| formula | space group | functional | remark | result |
|---|---|---|---|---|
| NaLi2Zr3Rh3Sn3 | Imm2 | r2SCAN+rVV10+SOC | - | cell volume V 407.9 Å³; number of atoms in the cell 24 |
| powellite (calcium molybdate) | - | MACE-MPA-0 (machine-learned potential) | - | unit cell volume 330.9 Å³; number of formula units Z 4 |
| GdIn23As8Se24 | Cm | r2SCAN+rVV10 | - | volume of the conventional unit cell 3291 Å³; number of atoms in the cell 112 |
| Mg2Sn3O8 | C2/m | rigid-ion Morse (force field) | - | cell volume V 324.7 Å³; number of atoms in the cell 26; volume per atom 12.49 Å³ |
| HfTiNiW3 | R3m | DFT-HSE06 | - | cell volume V (hexagonal axes) 296.1 Å³; number of atoms in the cell 18 |
| Ca2C | Fm-3m | r2SCAN+rVV10 | - | unit cell volume (12 atoms) 242.6 Å³ |
| Sr2MgB2S6 | C2/m | DFT-PBEsol | - | cell volume (22 atoms) 450.7 Å³ |
| PbCd3Se4 | Cm | r2SCANh | - | conventional cell volume 469.5 Å³; number of formula units Z 2 |
| InSiTe3 | C2/m | DFT (LDA) | - | cell volume 601.0 Å³; number of formula units Z 4 |
| Zn4ZrBi2As2 | P4/mmm | r2SCAN+SOC | - | cell volume (9 atoms) 208.4 Å³ |
| Li2Ti4O9 | C2/m | DFT-HSE06 | - | conventional cell volume 742.2 Å³; number of atoms in the cell 60 |
| W2MoCo2Ni7 | C2/m | DFT-r2SCAN | - | volume of the unit cell 276.8 Å³; number of formula units Z 2; volume per atom 11.53 Å³ |
| BaSnV2O8 | P-3m1 | BEEF-vdW | - | unit-cell volume 205.9 Å³; number of formula units Z 1 |
| Ta7Ni | Im-3m | PET-OMat-S (machine-learned potential) | - | volume of the conventional unit cell 277.6 Å³; number of formula units Z 2 |
| Hg2InAlF4 | P1 | DFT-PBEsol | doubtful | conventional cell volume 182.4 Å³; number of formula units Z 1 |
| HfZrN2 | P3m1 | DFT-PBE | - | unit-cell volume 143.2 Å³; number of formula units Z 3 |